Simulation summary

Formula & Symmetry & Case & Method & Remark & Result & measured \\
\hline
Au3Mn2 & I4/mmm & - & r2SCAN meta-GGA & not the ground state & net magnetic moment μ 1.72 μB per atom & - \\
Dy2Cu(SO4)2(TeO3)2 & P-1 & - & r2SCAN+U & 4f levels left out & energy above the convex hull 0.0 meV/atom; density ρ 5.54 g/cm³; total magnetic moment μ_tot excluding 4f electrons 0.00 μB per formula unit; DFT+SOC formation energy -2.092 eV/atom & - \\
NbMoW & Imma & - & HSE06 hybrid DFT & - & N(E) within ~0.2 eV of EF 0.723 states/eV per atom & - \\
CuAu-type copper gallium telluride & - & - & HSE06 hybrid DFT & - & computed minimum vertical gap between the valence and conduction bands 0.73 eV; computed energy gap including spin-orbit interaction 0.43 eV & CuGaTe2 (chalcopyrite, I-42d): band gap = 1.23 eV, band gap = 1.24 eV (direct) \\
Ca3CdO4 & Pm-3m & - & HSE06 hybrid DFT & - & computed energy band gap 2.62 eV & - \\
MnTa3S8 & P63mc & - & r2SCAN meta-GGA & - & principal EFG component Vzz at the Mn site -0.71 ×10²¹ V/m²; manganese electric field gradient (EFG) asymmetry parameter 0.00; Mn NQCC (absolute value) 5.67 MHz; max. NQR freq. (Mn) 1.70 MHz; principal EFG component Vzz at the Ta site 13.0 ×10²¹ V/m²; tantalum electric field gradient (EFG) asymmetry parameter 0.38 & - \\
Ca4Sb2Te & I-42d & - & HSE06 + spin-orbit coupling & - & undoped Seebeck coefficient α at 900 K (scattering rate ∝ DOS) 881 μV K⁻¹ & - \\
TiCo4Ga3 & I4/mmm & - & r2SCAN meta-GGA & - & worst-axis resistivity scaling figure of merit ρ0 × λ 236 ×10⁻¹⁶ Ω m² & - \\
CdZn7S4Se4 & P3m1 & - & DFT-LDA & doubtful: it includes the strain energy of another functional's geometry & formation energy per atom -0.72 eV/atom & - \\
IrPdPt6 & P4/mmm & iridium-193 Mössbauer spectra & r2SCAN meta-GGA & - & iridium isomer shift referenced to metallic iridium -0.71 mm/s & - \\
CaYMgAl & F-43m & - & r2SCAN meta-GGA & - & NN Ca–Al separation 3.24 Å; NN Ca–Mg separation 3.24 Å; NN Y–Mg separation 3.24 Å & - \\
Ba3AuI5 & Pnma & - & r2SCAN+rVV10 & - & density ρ 5.76 g/cm³; E_coh 3.81 eV/atom & - \\
Mg3Pt12Ge & P4/mmm & - & r2SCAN meta-GGA & - & NN Mg–Pt separation 2.77 Å; NN Pt–Ge separation 2.77 Å; distance between nearest platinum atoms 2.77 Å & - \\
tetragonal platinum(II) sulfide & - & +0.75% biaxial strain in the (001) plane & DFT-LDA & - & directionally averaged hole effective mass (harmonic mean) 0.334 m_e; E_strain 1.035 meV/atom; ⟨σ∥⟩ (tension positive) 1.203 GPa & - \\
MgV2O6 & P-31m & - & a fit to the RPA's screening (on r2SCAN's bands) & - & screening parameter μ 1.40 Å⁻¹ & - \\
TlV(SO4)2 & P-3 & - & r2SCAN+U & - & computed minimum vertical gap between the valence and conduction bands 1.78 eV; computed energy gap including spin-orbit interaction 1.61 eV & - \\
LaScIn & P4/nmm & - & DFT (PBEsol) & - & compression modulus 52 GPa & - \\
AuCrSe4 & P2/m & at 600 K & r2SCAN meta-GGA & - & lattice thermal conductivity along the a axis within a single 100 nm grain 1.6 W/mK; lattice contribution to the thermal conductivity along b within one grain of size 100 nm 8.0 W/mK; intragranular κ_lat along the c axis (grain size 100 nm) 2.3 W/mK & - \\
BiInTe3 & P21/m & - & r2SCAN shifted to the HSE06 gap + spin-orbit coupling & - & 589 nm index of refraction with vibration direction approximately normal to (100) 3.41; refractive index along the b axis at 589 nm 3.37; refractive index (589 nm, 3° from c) 3.99 & - \\
Nb2FeNiSn2 & I-42d & - & r2SCAN meta-GGA & - & Fröhlich polaron constant α of conduction electrons 0.269; electron polaron binding energy 10 meV; polaron mass for electrons 0.88 m_e & - \\
2H-molybdenum diselenide & - & Re incorporated on the Mo sublattice & r2SCAN+rVV10 with HSE06 band edges & - & no-phonon line energy for hole trapping by the defect in charge state 0 1.04 eV; lattice relaxation energy for hole capture by the 0 charge state 0.19 eV; mean phonon energy ħω for hole capture at q = 0 19 meV; S (Huang–Rhys, lower bound) for h⁺ capture at q = 0 9.8; classical hole capture barrier (q = 0) 0.98 eV; emission maximum assuming radiative hole capture by a center of charge 0 0.85 eV & - \\
LaIrAl6 & P4/mmm & - & HSE06 hybrid DFT & - & computed energy band gap 0.00 eV & - \\
BaAgSb & P63/mmc & holes & HSE06 + spin-orbit coupling & - & (PF/τ)_max (300 K, abs(S) ≥ 100 μV/K) 1.7 ×10¹⁰ W/(m K² s); (PF/τ)_max (600 K, abs(S) ≥ 100 μV/K) 5.1 ×10¹⁰ W/(m K² s); (PF/τ)_max (900 K, abs(S) ≥ 100 μV/K) 14 ×10¹⁰ W/(m K² s) & - \\
C12H16Cl2CuN8 & C2/c & - & r2SCAN+rVV10 & - & energy above the convex hull 251 meV/atom; E_coh 4.56 eV/atom; density ρ 1.72 g/cm³ & - \\